Simulation summary

* CsNaI2 in P-3m1: MACE-MPA-0 (machine-learned potential) cell volume V 184.9 Å³, number of formula units Z 1, volume per atom 46.23 Å³
* Cu₄Mg₂PbZn in P6₃/mmc: r2SCAN meta-GGA cell volume V (Z = 2) 247.0 Å³
* BSb₆Ti₁₀ in P-31m: r2SCAN meta-GGA cell volume V 301.1 Å³, number of formula units Z 1
* Al₂Hf₂O₇ in C2/m: r2SCAN meta-GGA cell volume V (Z = 2) 267.6 Å³
* Ga2SeS in P-6m2: PBE+D3(BJ) cell volume V 185.0 Å³, number of formula units Z 2
* LiTlBeCl6 in P1: r2SCAN+rVV10 cell volume V 209.0 Å³, number of formula units Z 1
* Mg₂O₃Zn in C2/c: rigid-ion Morse (force field) cell volume V (24 atoms) 224.8 Å³
* Zr4Cu7Al4 in P-43m: r2SCAN meta-GGA cell volume V 232.9 Å³, number of atoms in the cell 15
* ReTe₄W in P-6m2: optB88-vdW cell volume V (6 atoms) 162.6 Å³
* NbPt in Pm-3m: HSE06 hybrid DFT cell volume V (2 atoms) 33.43 Å³
* Co₅RhSc₄Sn₄ in Pm: HSE06 hybrid DFT cell volume V (14 atoms) 229.3 Å³, volume per atom 16.38 Å³
* Al₁₀Mn₇Pb₂ in P4/nmm: r2SCAN meta-GGA cell volume V 616.4 Å³, number of formula units Z 2, volume per atom 16.22 Å³
* AgIn2 in Cmmm: r2SCAN meta-GGA cell volume V 134.8 Å³, number of formula units Z 2
* Ba2TcH7 in Cm: DFT (PBEsol) cell volume V 274.8 Å³, number of formula units Z 2
* Cu₃O₈Ta₂ in P-1: r2SCAN+U cell volume V (Z = 1) 149.9 Å³, volume per atom 11.53 Å³
* PbHgIn2Te4 in I222: r2SCAN+rVV10 cell volume V (16 atoms) 489.9 Å³, volume per atom 30.62 Å³
* B₂Pd₂Pt₅ in P-1: r2SCAN meta-GGA cell volume V (Z = 1) 127.4 Å³
* ordered Mg₀.₅Cd₀.₅Te in P-4m2: r2SCAN meta-GGA cell volume V 137.8 Å³, number of atoms in the cell 4, volume per atom 34.46 Å³
* Be₃CdPo₄ in I-42m: r2SCAN meta-GGA cell volume V 451.2 Å³, number of atoms in the cell 16
* Al₄CoCuNi₂ in P4mm: HSE06 hybrid DFT cell volume V (Z = 1) 96.87 Å³
* Ag₃NaS₂ in Fd-3m: r2SCAN+rVV10 cell volume V 1853 Å³, number of atoms in the cell 96, volume per atom 19.30 Å³
* WAgGa in P4/nmm: PET-MAD-S 1.6 (machine-learned potential) cell volume V (6 atoms) 96.35 Å³
* BiIn2Se4I in Pnma: r2SCAN+rVV10 cell volume V 945.6 Å³, number of formula units Z 4
* AgCa₂Ga₇ in P-4m2: r2SCAN meta-GGA cell volume V 198.0 Å³, number of atoms in the cell 10